Simulation summary

When magnesium telluride (Mg2Te3) in C2/c is calculated with r2SCAN+rVV10, the unit cell volume (Z = 4) is 577.2 Å³.
When HfMnPd2 intermetallic in I4/mmm is calculated with r2SCAN, the unit cell volume (8 atoms) is 129.7 Å³.
When Ru2CoAl3 intermetallic in P4/mmm is calculated with HISS, the unit cell volume (6 atoms) is 74.33 Å³ and the volume per atom is 12.39 Å³.
We ran r2SCAN+U on Y2Mn3Sb3O14 in C2/m and found that its unit cell volume is 529.8 Å³, its number of atoms in the cell is 44 and its volume per atom is 12.04 Å³.
When tungsten(V) oxytrichloride (WOCl3) in Imm2 is calculated with r2SCAN+D4, the unit cell volume (Z = 4) is 456.8 Å³.
We ran r2SCAN+rVV10 on cubic potassium hexabromopalladate and found that its unit cell volume (36 atoms) is 1056 Å³.
We ran r2SCAN on Si2C3 in C2/m and found that its unit cell volume is 199.2 Å³ and its number of formula units Z is 4.
We ran PET-OMAD-S (machine-learned potential) on rock-salt HfC in Fm-3m and found that its unit cell volume (Z = 4) is 97.99 Å³.
When thorium manganese aluminum silicide (ThMn2AlSi2) in Cmmm is calculated with r2SCAN, the unit cell volume is 196.6 Å³ and the number of atoms in the cell is 12.
When WMo(BO3)2 in R-3 is calculated with r2SCAN+U, the unit cell volume (hexagonal axes) is 305.7 Å³ and the number of formula units Z is 3.
When TiO in Fm-3m is calculated with GFN1-xTB (tight binding), the unit cell volume (Z = 4) is 81.51 Å³.
When strontium lead oxide (Sr3Pb5O8) in Cm is calculated with PBEsol, the unit cell volume is 563.6 Å³, the number of atoms in the cell is 32 and the volume per atom is 17.61 Å³.
When CaPdSiN in P4/nmm is calculated with HSE06, the unit cell volume (8 atoms) is 125.6 Å³.
We ran PET-OMAD-S (machine-learned potential) on barium tantalum oxide (Ba2Ta2O7) in C2/m and found that its unit cell volume is 431.3 Å³, its number of formula units Z is 2 and its volume per atom is 19.61 Å³.
We ran PBE on L12 TmPt3 and found that its unit cell volume (Z = 1) is 68.36 Å³.
We ran r2SCAN+rVV10 on AgHg2BSe4 in I-4 and found that its unit cell volume (16 atoms) is 379.7 Å³.
When gold antimonide (AuSb) in P21/m is calculated with PBEsol, the unit cell volume (4 atoms) is 87.46 Å³ and the volume per atom is 21.87 Å³.
When Zn2Sn2AsSb3 in C2 is calculated with PBEsol, the unit cell volume is 470.7 Å³ and the number of formula units Z is 2.
We ran r2SCAN+rVV10 on niobium carbide (Nb3C2) in Fddd and found that its unit cell volume (80 atoms) is 1043 Å³ and its volume per atom is 13.04 Å³.
When BSiPN4 in R3 is calculated with HSE06, the unit cell volume (hexagonal axes, Z = 3) is 244.3 Å³.
When calcium zinc arsenide (CaZn2As2) in P-3m1 is calculated with r2SCAN, the unit cell volume (5 atoms) is 104.5 Å³.
We ran PBE on cesium mercury selenide (Cs2HgSe) in Fm-3m and found that its unit cell volume is 672.5 Å³ and its number of atoms in the cell is 16.
We ran r2SCAN on sodium copper arsenide (Na2CuAs) in Cmcm and found that its unit cell volume is 331.0 Å³ and its number of atoms in the cell is 16.
We ran r2SCAN on zinc zirconium tantalum oxide (ZnZrTa2O8) in P-1 and found that its unit cell volume is 255.1 Å³ and its number of atoms in the cell is 24.